Within DFT-PBEsol, CuAu-ordered Ga2PAs (P-4m2) is found to have a hole eff. mass (directional harmonic avg.) of 0.143 m_0, a shear modulus (VRH average) of 47.83 GPa, a Hill Young's modulus E_H of 119.0 GPa, an elastic modulus C11 of 150.1 GPa and an elastic modulus C12 of 27.44 GPa.

Within DFT-r2SCAN, tetragonal CaYCo4B4 (#123) is found to have a width of the photon-energy interval showing hyperbolic behaviour of 0.00 eV, a chroma C* of 8, a L* colour parameter of 71, a red–green coordinate a* of -1, a color coordinate b* of 8 and a lowest of the three principal plasma energies of 2.98 eV.

cubic KNa2AlF6 (#225) was studied in r²SCAN+rVV10, where its minimum optical phonon frequency at q = 0 equals -141 cm⁻¹ and its highest optical phonon frequency for q → 0 including the nonanalytic term equals 702 cm⁻¹.

Within r²SCAN+U, orthorhombic KTiF5 (#74) is found to have a density of 2.78 g cm⁻³ and an E_hull (compound itself excluded from the hull) of 14 meV atom⁻¹.

Within r²SCAN+U, monoclinic La2MgNiO6 (#12) is found to have a formation energy from the elements of -2.83 eV per atom.

Within DFT-r2SCAN, trigonal CoPd3Al6 (#156) is found to have a density of 5.88 g cm⁻³, an E_hull (compound itself excluded from the hull) of 38 meV atom⁻¹, an atomization energy per atom of 4.54 eV per atom and a N(E_F) of 0.31 per eV per atom.

tetragonal K2TiOF4 (#99) was studied in DFT-HSE06, where its high-frequency dielectric constant equals 2.16, its minimum optical phonon frequency at q = 0 equals 59 cm⁻¹ and its highest optical phonon frequency for q → 0 including the nonanalytic term equals 875 cm⁻¹.

Within r²SCAN+rVV10, monoclinic TlFe5Te8 (#3) (remark: the magnetic order is undecided) is found to have a net magnetization of 0.35 μB per atom.

Within PET-OMAD-S+D3(BJ) (machine-learned potential), a sheet of I-Cu2WS4 (I-42m) (2 layers) is found to have a cleaving energy of 0.61 J/m2.

In experiments on Re2O5 (tetragonal), the density is 7 g/cm³. hexagonal Re2O5 (#191) was studied in DFT-r2SCAN, where its density equals 5.54 g cm⁻³, its E_hull (compound itself excluded from the hull) equals 368 meV atom⁻¹ and its N(E_F) equals 0.50 per eV per atom.

rhombohedral AlBNAs (#160) was studied in DFT-HSE06, where its calculated band-gap energy equals 0.98 eV.

Within DFT-r2SCAN, NaMgAlO3 (C2/m) is found to have a bulk modulus B_0 of 157 GPa.